{"compound": "Na2AuSb", "space_group": "Cmcm", "system": "C substitutional on Sb, in the growth environment that most promotes this defect", "method": "r2SCAN+rVV10 with HSE06 band edges", "remark": "further charges may be stable", "formation energy E_f of the defect with charge +3 for a Fermi level at the top of the valence band [eV]": 4.32, "formation energy E_f of the defect with charge +2 for a Fermi level at the top of the valence band [eV]": 3.57, "formation energy E_f of the defect with charge +1 for a Fermi level at the top of the valence band [eV]": 3.48, "formation energy E_f of the defect with charge 0 for a Fermi level at the top of the valence band [eV]": 3.69, "formation energy E_f of the defect with charge -1 for a Fermi level at the top of the valence band [eV]": 4.39}
{"compound": "Sr5CaAl2O8F2", "space_group": "Fmm2", "system": "Ca-on-Sr antisite defect, Wyckoff 8d, x = 0.17, y = 0, z = 0.34, optimal growth conditions for forming this defect", "method": "r2SCAN with HSE06 band edges", "formation energy E_f of the defect with charge 0 for a Fermi level at the top of the valence band [eV]": 0.07}
{"compound": "Li2GeO3", "space_group": "Cmc21", "system": "O vacancy, site 8b at 0.15 0.18 0.4, in the growth that favours it most", "method": "r2SCAN with HSE06 band edges", "remark": "further charges may be stable", "formation energy E_f of the defect with charge +2 for a Fermi level at the top of the valence band [eV]": -3.59, "formation energy E_f of the defect with charge +1 for a Fermi level at the top of the valence band [eV]": -1.48, "formation energy E_f of the defect with charge 0 for a Fermi level at the top of the valence band [eV]": 0.62}
{"compound": "SrMgSbF", "space_group": "P4/nmm", "system": "Sb-on-F antisite defect, in the growth environment that most promotes this defect", "method": "r2SCAN with HSE06 band edges", "formation energy E_f of the defect with charge +2 for a Fermi level at the top of the valence band [eV]": 2.04, "formation energy E_f of the defect with charge +1 for a Fermi level at the top of the valence band [eV]": 2.67, "formation energy E_f of the defect with charge 0 for a Fermi level at the top of the valence band [eV]": 3.38, "formation energy E_f of the defect with charge -1 for a Fermi level at the top of the valence band [eV]": 4.86, "formation energy E_f of the defect with charge -2 for a Fermi level at the top of the valence band [eV]": 6.76}
{"compound": "C4H8Li2O8", "space_group": "P-1", "system": "F substitutional on O, chemical potentials from equilibrium with the compound's decomposition products, position 2i, (x, y, z) = (0.34, 0.23, 0.47)", "method": "r2SCAN+rVV10 with HSE06 band edges", "formation energy E_f of the defect with charge +1 for a Fermi level at the top of the valence band [eV]": -1.88, "formation energy E_f of the defect with charge 0 for a Fermi level at the top of the valence band [eV]": 1.82, "formation energy E_f of the defect with charge -1 for a Fermi level at the top of the valence band [eV]": 6.07}
{"compound": "alpha-CuAlCl4", "system": "Si substitutional on Al, in the growth environment that most promotes this defect", "method": "r2SCAN with HSE06 band edges", "formation energy E_f of the defect with charge +1 for a Fermi level at the top of the valence band [eV]": 0.01, "formation energy E_f of the defect with charge -1 for a Fermi level at the top of the valence band [eV]": 4.31}
{"compound": "zinc-blende GaAs", "space_group": "F-43m", "system": "Mo on Ga's site, in the growth that favours it most", "method": "r2SCAN with HSE06 band edges", "formation energy E_f of the defect with charge +1 for a Fermi level at the top of the valence band [eV]": 1.61, "formation energy E_f of the defect with charge 0 for a Fermi level at the top of the valence band [eV]": 2.47, "formation energy E_f of the defect with charge -1 for a Fermi level at the top of the valence band [eV]": 3.58, "formation energy E_f of the defect with charge -2 for a Fermi level at the top of the valence band [eV]": 5.54}
{"compound": "Cd2TeSe", "space_group": "I-42d", "system": "vanadium substitutional on Cd, in the growth environment that most promotes this defect", "method": "r2SCAN+rVV10 with HSE06 band edges", "formation energy E_f of the defect with charge +3 for a Fermi level at the top of the valence band [eV]": 1.14, "formation energy E_f of the defect with charge +2 for a Fermi level at the top of the valence band [eV]": 0.58, "formation energy E_f of the defect with charge +1 for a Fermi level at the top of the valence band [eV]": 0.26, "formation energy E_f of the defect with charge 0 for a Fermi level at the top of the valence band [eV]": 1.32, "formation energy E_f of the defect with charge -1 for a Fermi level at the top of the valence band [eV]": 3.74}
{"compound": "La4N2Se3", "space_group": "C2/c", "system": "Dy substitutional on La, 8f (0.16, 0.42, 0.57), growth conditions giving the lowest defect formation energy", "method": "r2SCAN+rVV10 with HSE06 band edges", "remark": "further charges may be stable", "formation energy E_f of the defect with charge +4 for a Fermi level at the top of the valence band [eV]": -1.43, "formation energy E_f of the defect with charge +3 for a Fermi level at the top of the valence band [eV]": -0.96, "formation energy E_f of the defect with charge +2 for a Fermi level at the top of the valence band [eV]": 0.03, "formation energy E_f of the defect with charge 0 for a Fermi level at the top of the valence band [eV]": 0.41}
{"compound": "chalcopyrite CdGeP2", "space_group": "I-42d", "system": "Mn substitutional on Ge, in the growth environment that most promotes this defect", "method": "r2SCAN with HSE06 band edges", "formation energy E_f of the defect with charge -1 for a Fermi level at the top of the valence band [eV]": 1.80, "formation energy E_f of the defect with charge -2 for a Fermi level at the top of the valence band [eV]": 2.87}
{"compound": "Cd4TeSe3", "space_group": "R3m", "system": "Co substitutional on Cd, at (0, 0, 0) on Wyckoff site 3a, growth optimized to form this defect", "method": "r2SCAN+rVV10 with HSE06 band edges", "formation energy E_f of the defect with charge +1 for a Fermi level at the top of the valence band [eV]": 0.24, "formation energy E_f of the defect with charge 0 for a Fermi level at the top of the valence band [eV]": 0.15, "formation energy E_f of the defect with charge -1 for a Fermi level at the top of the valence band [eV]": 1.48}
{"compound": "CsOH·3H2O", "space_group": "P2_1/c", "system": "Cu interstitial defect, in the growth environment that most promotes this defect", "method": "r2SCAN+rVV10 with HSE06 band edges", "remark": "further charges may be stable", "formation energy E_f of the defect with charge +2 for a Fermi level at the top of the valence band [eV]": -4.53, "formation energy E_f of the defect with charge +1 for a Fermi level at the top of the valence band [eV]": -1.77, "formation energy E_f of the defect with charge 0 for a Fermi level at the top of the valence band [eV]": 3.79, "formation energy E_f of the defect with charge -1 for a Fermi level at the top of the valence band [eV]": 8.60}
{"compound": "beta-Mg2V2O7", "system": "Li substitutional on Mg, 2i site at (0.01, 0.29, 0.08), under the growth conditions most favorable for the defect", "method": "r2SCAN with HSE06 band edges", "remark": "further charges may be stable", "formation energy E_f of the defect with charge +1 for a Fermi level at the top of the valence band [eV]": 0.93, "formation energy E_f of the defect with charge -1 for a Fermi level at the top of the valence band [eV]": 3.24}
{"compound": "Hg4BeSe5", "space_group": "I-4", "system": "F substitutional on Se, Wyckoff site 8g, x = 0.08, y = 0.82, z = 0.79, growth conditions minimizing the defect's E_form", "method": "r2SCAN+rVV10 with HSE06 band edges", "formation energy E_f of the defect with charge +1 for a Fermi level at the top of the valence band [eV]": 0.80, "formation energy E_f of the defect with charge 0 for a Fermi level at the top of the valence band [eV]": 1.41, "formation energy E_f of the defect with charge -1 for a Fermi level at the top of the valence band [eV]": 2.46}
{"compound": "RbCdCl3", "space_group": "Pnma", "system": "Cd-on-Rb antisite defect, in the growth environment that most promotes this defect", "method": "r2SCAN+rVV10 with HSE06 band edges", "formation energy E_f of the defect with charge +1 for a Fermi level at the top of the valence band [eV]": -2.49, "formation energy E_f of the defect with charge 0 for a Fermi level at the top of the valence band [eV]": 1.17, "formation energy E_f of the defect with charge -1 for a Fermi level at the top of the valence band [eV]": 5.17}
{"compound": "chalcopyrite CuGaS2", "space_group": "I-42d", "system": "interstitial H, in the growth that favours it most", "method": "r2SCAN with HSE06 band edges", "remark": "further charges may be stable", "formation energy E_f of the defect with charge +1 for a Fermi level at the top of the valence band [eV]": 0.98, "formation energy E_f of the defect with charge 0 for a Fermi level at the top of the valence band [eV]": 2.34, "formation energy E_f of the defect with charge -1 for a Fermi level at the top of the valence band [eV]": 3.52}
{"compound": "Ba5Si2N6", "space_group": "P2_12_12_1", "system": "La substitutional on Ba, Wyckoff 4a, (x, y, z) = (0.09, 0.63, 0.01), μi fixed by the compound's decomposition products", "method": "r2SCAN with HSE06 band edges", "remark": "further charges may be stable", "formation energy E_f of the defect with charge +1 for a Fermi level at the top of the valence band [eV]": -1.27, "formation energy E_f of the defect with charge -1 for a Fermi level at the top of the valence band [eV]": 3.48}
{"compound": "ZnAs", "space_group": "Pbca", "system": "Si on As's site, in the growth that favours it most", "method": "r2SCAN with HSE06 band edges", "formation energy E_f of the defect with charge 0 for a Fermi level at the top of the valence band [eV]": 1.43, "formation energy E_f of the defect with charge -1 for a Fermi level at the top of the valence band [eV]": 1.43}
{"compound": "GaAl3Sb4", "space_group": "P-43m", "system": "vacancy on the Ga sublattice, in the growth environment that most promotes this defect", "method": "r2SCAN+rVV10 with HSE06 band edges", "remark": "further charges may be stable", "formation energy E_f of the defect with charge -3 for a Fermi level at the top of the valence band [eV]": 4.40}
{"compound": "SrAgAsO4", "space_group": "Cmcm", "system": "H interstitial defect, host decomposition products as atomic reservoirs", "method": "r2SCAN with HSE06 band edges", "formation energy E_f of the defect with charge +1 for a Fermi level at the top of the valence band [eV]": -0.72, "formation energy E_f of the defect with charge -1 for a Fermi level at the top of the valence band [eV]": 4.82}
{"compound": "HgCd7Te8", "space_group": "F-43m", "system": "Li on Cd's site, site 24g at 0.0 0.25 0.25, in the growth that favours it most", "method": "r2SCAN+rVV10 with HSE06 band edges", "formation energy E_f of the defect with charge +1 for a Fermi level at the top of the valence band [eV]": 0.89, "formation energy E_f of the defect with charge 0 for a Fermi level at the top of the valence band [eV]": 0.83, "formation energy E_f of the defect with charge -1 for a Fermi level at the top of the valence band [eV]": 0.89}
{"compound": "stannite Cu2CdGeSe4", "system": "Cu-on-Cd antisite defect, in the growth environment that most promotes this defect", "method": "r2SCAN with HSE06 band edges", "formation energy E_f of the defect with charge 0 for a Fermi level at the top of the valence band [eV]": 0.70, "formation energy E_f of the defect with charge -1 for a Fermi level at the top of the valence band [eV]": 0.75}
{"compound": "In4Sn3O12", "space_group": "P1", "system": "Zr substitutional on In, at (0, 0, 0) on Wyckoff site 1a, growth optimized to form this defect", "method": "r2SCAN with HSE06 band edges", "remark": "further charges may be stable; Its formation energy is below zero at every Fermi level, so either the crystal takes up this defect in bulk, or a competing phase that would limit it isn't listed", "formation energy E_f of the defect with charge +1 for a Fermi level at the top of the valence band [eV]": -3.21, "formation energy E_f of the defect with charge 0 for a Fermi level at the top of the valence band [eV]": -0.47}
{"compound": "KLi2AsSe4", "space_group": "I-42m", "system": "F on Se's site, in the growth that favours it most", "method": "r2SCAN+rVV10 with HSE06 band edges", "formation energy E_f of the defect with charge +1 for a Fermi level at the top of the valence band [eV]": 1.15, "formation energy E_f of the defect with charge 0 for a Fermi level at the top of the valence band [eV]": 1.55, "formation energy E_f of the defect with charge -1 for a Fermi level at the top of the valence band [eV]": 2.66}